Simulation summary

At the Boltzmann equation in PET-OMAD (on a structure that the potential relaxed and DFT didn't) level, 1T-HfSe2 (space group P-3m1) (temperature: 300) shows a mean lattice thermal conductivity at 300 K by the Boltzmann equation in a learned potential of 5.30 W/(m K), a lattice thermal conductivity in its best direction at 300 K by the Boltzmann equation in a learned potential of 7.60 W/(m K), a lattice thermal conductivity in its worst direction at 300 K by the Boltzmann equation in a learned potential of 0.80 W/(m K), a ratio of the best direction's lattice thermal conductivity to the worst's at 300 K by the Boltzmann equation in a learned potential of 9.43, a mean lattice thermal conductivity with one isotope of each element at 300 K by the Boltzmann equation in a learned potential of 5.40 W/(m K) and a mean width of the phonons, as a share of their frequency, at 300 K by the Boltzmann equation in a learned potential of 3.4 %. At the Boltzmann equation in PET-MAD, on a structure that the potential relaxed and DFT didn't level, CdZrO3 (space group R3c) (temperature: 300) shows a mean lattice thermal conductivity at 300 K by the Boltzmann equation in a learned potential of 5.29 W/(m K), a lattice thermal conductivity in its best direction at 300 K by the Boltzmann equation in a learned potential of 5.49 W/(m K), a lattice thermal conductivity in its worst direction at 300 K by the Boltzmann equation in a learned potential of 4.90 W/(m K), a ratio of the best direction's lattice thermal conductivity to the worst's at 300 K by the Boltzmann equation in a learned potential of 1.12, a mean lattice thermal conductivity with one isotope of each element at 300 K by the Boltzmann equation in a learned potential of 5.34 W/(m K) and a mean width of the phonons, as a share of their frequency, at 300 K by the Boltzmann equation in a learned potential of 3.1 %. At the Boltzmann equation in PET-MAD, on a structure that the potential relaxed and DFT didn't level, strontium platinum rhodium oxide (SrPtRh2O6) (space group Cmcm, no. 63) (temperature: 300) shows a mean lattice thermal conductivity at 300 K by the Boltzmann equation in a learned potential of 20.26 W/(m K), a lattice thermal conductivity in its best direction at 300 K by the Boltzmann equation in a learned potential of 28.83 W/(m K), a lattice thermal conductivity in its worst direction at 300 K by the Boltzmann equation in a learned potential of 4.97 W/(m K), a ratio of the best direction's lattice thermal conductivity to the worst's at 300 K by the Boltzmann equation in a learned potential of 5.81, a mean lattice thermal conductivity with one isotope of each element at 300 K by the Boltzmann equation in a learned potential of 20.37 W/(m K) and a mean width of the phonons, as a share of their frequency, at 300 K by the Boltzmann equation in a learned potential of 0.6 %. At the Boltzmann equation in PET-OMAD (on a structure that the potential relaxed and DFT didn't) level, ScGaSeS2 (space group Pmn21, no. 31) (temperature: 300) shows a mean lattice thermal conductivity at 300 K by the Boltzmann equation in a learned potential of 5.50 W/(m K), a lattice thermal conductivity in its best direction at 300 K by the Boltzmann equation in a learned potential of 8.90 W/(m K), a lattice thermal conductivity in its worst direction at 300 K by the Boltzmann equation in a learned potential of 2.40 W/(m K), a ratio of the best direction's lattice thermal conductivity to the worst's at 300 K by the Boltzmann equation in a learned potential of 3.65, a mean lattice thermal conductivity with one isotope of each element at 300 K by the Boltzmann equation in a learned potential of 5.60 W/(m K) and a mean width of the phonons, as a share of their frequency, at 300 K by the Boltzmann equation in a learned potential of 1.3 %. According to Boltzmann equation in PET-MAD, on a structure that the potential relaxed and DFT didn't, beryllium tungsten nitride (Be3WN4) (space group I-42m, no. 121) (temperature: 300) has a mean lattice thermal conductivity at 300 K by the Boltzmann equation in a learned potential of 52.72 W/(m K), a lattice thermal conductivity in its best direction at 300 K by the Boltzmann equation in a learned potential of 54.52 W/(m K), a lattice thermal conductivity in its worst direction at 300 K by the Boltzmann equation in a learned potential of 49.12 W/(m K), a ratio of the best direction's lattice thermal conductivity to the worst's at 300 K by the Boltzmann equation in a learned potential of 1.11, a mean lattice thermal conductivity with one isotope of each element at 300 K by the Boltzmann equation in a learned potential of 54.72 W/(m K) and a mean width of the phonons, as a share of their frequency, at 300 K by the Boltzmann equation in a learned potential of 0.4 %. At the Boltzmann equation in PET-MAD, on a structure that the potential relaxed and DFT didn't level, TaOIBr (space group C2/m, no. 12) (temperature: 300) shows a mean lattice thermal conductivity at 300 K by the Boltzmann equation in a learned potential of 10.72 W/(m K), a mean lattice thermal conductivity with one isotope of each element at 300 K by the Boltzmann equation in a learned potential of 10.75 W/(m K), a mean width of the phonons, as a share of their frequency, at 300 K by the Boltzmann equation in a learned potential of 1.7 %, a share of the lattice thermal conductivity that is tunnelling between modes at 300 K by the Boltzmann equation in a learned potential of 1 %, a share of the heat-carrying phonons' scattering that is by four-phonon collisions at 300 K by the Boltzmann equation in a learned potential of 11 % and a free path beyond which half of the heat is carried at 300 K by the Boltzmann equation in a learned potential of 37.2 nm.